DFT results

compound; symmetry; theory; result
NaInW2O8; P2; DFT-PBEsol; "volume of the unit cell 146.2 Å³; number of atoms in the cell 12"
WSb2Se5; P1; r2SCAN+rVV10; "unit cell volume 2087 Å³; number of atoms in the cell 80"
Ba2Zn2GeSn; P-6m2; SevenNet-l3i5 (machine-learned potential); "cell volume V 183.2 Å³; number of formula units Z 1"
Mn2Co3Si; P63/mmc; SOGGA; "unit-cell volume 135.0 Å³; number of atoms in the cell 12"
BaCoO2; P3121; MACE-MPA-0 (machine-learned potential); conventional cell volume (12 atoms) 209.1 Å³
V2Ir; Fd-3m; DFT-PBEsol; "volume of the conventional unit cell 309.5 Å³; number of formula units Z 8"
I-Cu2WS4; I-42m; r2SCAN+rVV10; unit cell volume (14 atoms) 293.9 Å³
LiSbO2; P4/nmm; DFT-r2SCAN; "unit-cell volume (8 atoms) 105.4 Å³; volume per atom 13.18 Å³"
ordered CdSe0.5Te0.5; P4/nmm; vdW-DF-cx; cell volume (8 atoms) 202.5 Å³
CoAl3; P42/mnm; DFT-PBE; cell volume (16 atoms) 245.3 Å³
CuHfSn; P63mc; DFT-r2SCAN; "unit-cell volume 110.1 Å³; number of formula units Z 2"
SrAcCrO4; I4mm; DFT-r2SCAN; "volume of the unit cell (Z = 2) 193.5 Å³; volume per atom 13.82 Å³"